Simulation summary

Within PET-OMat-S (machine-learned potential), NaPrS2 (space group Fddd) is found to have a unit-cell volume (Z = 8) of 799.3 Å³.
Within r²SCAN, Sr7NbSi2N9 (space group P2_1/m) is found to have a unit-cell volume of 623.6 Å³ and a number of atoms in the cell of 38.
Within EAM (force field), PdCoCu4 (space group Pmmm) is found to have a unit-cell volume of 73.98 Å³ and a number of formula units Z of 1.
Within PBE, V4B3C2 (space group Cmcm) is found to have a unit-cell volume of 311.4 Å³ and a number of formula units Z of 4.
Within PET-OMat-S (machine-learned potential), Ag2PdP2O7 (space group C2/c) is found to have a unit-cell volume (Z = 4) of 696.4 Å³.
Within PBEsol, HfNb3Co8Ru4 (space group Pm-3m) is found to have a unit-cell volume of 209.4 Å³ and a number of formula units Z of 1.
Ni10SnSi (space group C2/m) was studied in PBEsol, where its unit-cell volume (24 atoms) equals 265.5 Å³ and its volume per atom equals 11.06 Å³.
SnGeO2 (space group Cm) was studied in rev-vdW-DF2, where its unit-cell volume equals 265.8 Å³ and its number of atoms in the cell equals 16.
Within r²SCAN, Ir2Pt3Al2P (space group P-42m) is found to have a unit-cell volume of 233.4 Å³ and a number of formula units Z of 2.
Within PET-OMat-S (machine-learned potential), Ca2Y2CAs2 (space group P-6m2) is found to have a unit-cell volume of 182.2 Å³ and a number of formula units Z of 1.
Within MS1, Ca4Te3O (space group Pm-3m) is found to have a unit-cell volume of 237.1 Å³ and a number of formula units Z of 1.
Within r²SCAN, ScCuSi (space group P4/nmm) is found to have a unit-cell volume (Z = 2) of 95.40 Å³.
Within BEEF-vdW, Heusler Ni2MgSb is found to have a unit-cell volume (Z = 4) of 239.2 Å³.
Ta (space group Im-3m) was studied in LDA, where its unit-cell volume equals 34.22 Å³ and its number of atoms in the cell equals 2.
Within BEEF-vdW, Ti2Al3Pt3 (space group R-3m) is found to have a unit-cell volume (hexagonal axes) of 749.6 Å³ and a number of formula units Z of 6.
Y2CoAgBi2 (space group R3m) was studied in PBEsol, where its unit-cell volume (hexagonal axes, 18 atoms) equals 423.8 Å³.
Fe4C (space group P312) was studied in r²SCAN, where its unit-cell volume equals 159.1 Å³, its number of formula units Z equals 3 and its volume per atom equals 10.61 Å³.
Within SCAN, InPbSi (space group P6_3/mmc) is found to have a unit-cell volume (Z = 2) of 145.5 Å³.
Rh2Ni2MgIn3 (space group Fmmm) was studied in PBEsol, where its unit-cell volume (32 atoms) equals 489.9 Å³ and its volume per atom equals 15.31 Å³.
MgZn4O5 (space group P6_3mc) was studied in PBEsol, where its unit-cell volume equals 237.2 Å³, its number of formula units Z equals 2 and its volume per atom equals 11.86 Å³.
Within PBE, NaYF4 (space group Pmn2_1) is found to have a unit-cell volume of 158.4 Å³ and a number of atoms in the cell of 12.
Within PBEsol, La3TiBi2O9 (space group Cmmm) is found to have a unit-cell volume (Z = 2) of 447.0 Å³.
Pd2AuIn3 (space group P-3m1) was studied in rev-vdW-DF2, where its unit-cell volume (6 atoms) equals 112.9 Å³ and its volume per atom equals 18.82 Å³.
Within r2SCAN+U, BaLaMnF7 (space group P-1) is found to have a unit-cell volume of 316.0 Å³ and a number of atoms in the cell of 20.
Sc2Ge2Te5 (space group P-3m1) was studied in rVV10, where its unit-cell volume equals 267.9 Å³, its number of formula units Z equals 1 and its volume per atom equals 29.76 Å³.
Within HISS, TaNb2Cu6In3 (space group Cmmm) is found to have a unit-cell volume (24 atoms) of 374.7 Å³.
Ti3O5(OH)2 (space group C2/m) was studied in BLYP, where its unit-cell volume (48 atoms) equals 601.4 Å³ and its volume per atom equals 12.53 Å³.
Within r2SCAN0, rock-salt NaBr (space group Fm-3m) is found to have a unit-cell volume of 209.6 Å³ and a number of formula units Z of 4.
TiW4 (space group I4/m) was studied in EAM (force field), where its unit-cell volume (Z = 2) equals 161.7 Å³.
Zr2Se3Te (space group C2/m) was studied in HSE06+D3, where its unit-cell volume equals 659.6 Å³ and its number of atoms in the cell equals 24.
Within vdW-DF2, Mo3Se4Te2 (space group P-3m1) is found to have a unit-cell volume (9 atoms) of 229.0 Å³.
Within PET-OMat-S (machine-learned potential), Pt3Zn (space group Cmmm) is found to have a unit-cell volume (8 atoms) of 121.4 Å³.